Computed values

Br3H3SSn (space group Pmc2_1) by r2SCAN+rVV10 → E above hull 25 meV atom⁻¹, E_coh 2.69 eV atom⁻¹, mass density 3.46 g/cc, ΔEf with SOC -0.440 eV atom⁻¹